Computed values

Crystal & Space group & Theory & Result \\
\hline
Ag2SiP2 & I-42d & DFT-r2SCAN & largest longitudinal e 0.15 C/m²; largest longitudinal d 2.5 pC/N; largest shear d 10.0 pC/N; size of hydrostatic d 0.0 pC/N; largest longitudinal g 19.6 mV m/N; largest thickness coupling k2 0.1 % \\
4H-zinc selenide & P63mc & DFT-r2SCAN & largest longitudinal e 0.03 C/m²; largest longitudinal d 0.4 pC/N; largest shear d 0.9 pC/N; size of hydrostatic d 0.3 pC/N; largest longitudinal g 4.8 mV m/N; largest thickness coupling k2 0.0 % \\
AgYTeSe & P21 & r2SCAN+rVV10 and r2SCAN & largest longitudinal e 0.36 C/m²; largest longitudinal d 5.0 pC/N; largest shear d 13.0 pC/N; size of hydrostatic d 0.9 pC/N; largest longitudinal g 30.3 mV m/N; largest thickness coupling k2 0.8 % \\
BaCuCoF6 & C2 & r2SCAN+U and HSE06 & largest longitudinal e 0.48 C/m²; size of hydrostatic d 3.8 pC/N; largest thickness coupling k2 4.4 %; largest clamped film e31f 0.79 C/m² \\